First-principles data

Q: What does PBEsol+DMFT give for GaCo<sub>3</sub>C (space group Pm-3m)?
A: The γ is 8.815 mJ/(mol K²).

Task: estimate the PBEsol+DMFT result for Sc3NiAl5 (space group P-62m).
Answer: γ 7.659 mJ/(mol K²)

Task: estimate the PBEsol+DMFT result for Ru<sub>2</sub>YP<sub>2</sub> (space group I4/mmm).
Answer: γ 4.945 mJ/(mol K²)

Q: What does PBEsol+DMFT give for SnIn<sub>2</sub>Rh<sub>2</sub> (space group P-3m1) (-1.5% (0001) biaxial strain)?
A: The γ is 5.020 mJ/(mol K²).

Q: What does PBEsol+DMFT give for a (11-20) slab of Al<sub>2</sub>CrNb<sub>3</sub>C<sub>2</sub> (space group P3m1) (d<sub>slab</sub> = 4.6 Å)?
A: The γ is 14.096 mJ/(mol K²).

Task: estimate the PBEsol+DMFT result for ordered Hf<sub>0.5</sub>Zr<sub>0.5</sub>Mo (space group Fm-3m) (in the unit cell of HfTaMo<sub>2</sub>).
Answer: γ 9.424 mJ/(mol K²)

Q: What does PBEsol+DMFT give for a (110) slab of NiCo<sub>4</sub> (space group I4/m) (d<sub>slab</sub> = 3.9 Å)?
A: The γ is 183.95 mJ/(mol K²).

Q: What does PBEsol+DMFT give for Al<sub>2</sub>PdIr<sub>2</sub>FeTi<sub>2</sub> (space group P-4m2)?
A: The γ is 20.016 mJ/(mol K²).